Calculated properties

r²SCAN gives Pb2TeSe (Pmma) a volume of the conventional unit cell of 260.4 Å³, a number of formula units Z of 2 and a volume per atom of 32.55 Å³.

GGA-PBEsol gives Bi1 O3 V1 (R3c, rhombohedral) a volume of the conventional unit cell (hexagonal axes) of 356.3 Å³ and a number of formula units Z of 6.

GGA-PBEsol predicts that B8 Fe5 W3 (C2, monoclinic) has a volume of the conventional unit cell (Z = 2) of 283.7 Å³.

r²SCAN+rVV10 predicts that Hf1 Sb6 Si1 Te12 (P3m1, trigonal) has a volume of the conventional unit cell of 656.6 Å³, a number of atoms in the cell of 20 and a volume per atom of 32.83 Å³.

r²SCAN predicts that Br1 H2 Sc1 (P2$_1$/c, monoclinic) has a volume of the conventional unit cell (16 atoms) of 264.8 Å³.

GGA-PBEsol predicts that Fe1 Ni4 Y1 (F$\bar{4}$3m, cubic) has a volume of the conventional unit cell (24 atoms) of 312.1 Å³ and a volume per atom of 13.01 Å³.

BLYP gives MgHgTe2 (R3m) a volume of the conventional unit cell (hexagonal axes) of 459.5 Å³ and a number of formula units Z of 3.

r²SCAN gives ordered Sn$_{0.2}$Ge$_{0.2}$Si$_{0.6}$ (R3m, rhombohedral) a volume of the conventional unit cell (hexagonal axes) of 701.0 Å³ and a number of atoms in the cell of 30.

PET-MAD-S 1.6 (machine-learned potential) predicts that Hg2AgSb (Amm2) (remark: doubtful) has a volume of the conventional unit cell of 231.4 Å³, a number of formula units Z of 2 and a volume per atom of 28.92 Å³.

PBE+D3(BJ) gives Nb1 S2 Se2 Ta1 (Cm, monoclinic) a volume of the conventional unit cell of 238.8 Å³ and a number of formula units Z of 2.

optB86b-vdW gives LaY4Cd (P4/mmm) a volume of the conventional unit cell of 181.3 Å³ and a number of atoms in the cell of 6.

r²SCAN predicts that Hg1 Mg3 Pt2 (P4/mmm, tetragonal) has a volume of the conventional unit cell of 102.7 Å³, a number of formula units Z of 1 and a volume per atom of 17.11 Å³.

DFT-LDA predicts that As1 Ga1 In5 N5 (Cm, monoclinic) has a volume of the conventional unit cell of 391.8 Å³, a number of atoms in the cell of 24 and a volume per atom of 16.33 Å³.

PET-OMat-S (machine-learned potential) gives In1 Li5 N2 Te1 (P4/mmm, tetragonal) a volume of the conventional unit cell (9 atoms) of 152.1 Å³.

EAM (force field) gives Al3 Ni1 Pt2 (Ibam, orthorhombic) a volume of the conventional unit cell (Z = 4) of 391.7 Å³.

r²SCAN predicts that Rb2O (P21/c) has a volume of the conventional unit cell of 311.6 Å³ and a number of formula units Z of 4.